Simulation summary

1. rhombohedral HgZn4STe4 (R3m, no. 160): Stillinger-Weber (force field) lowest zone-center optical phonon frequency (negative if imaginary) 30.46 cm⁻¹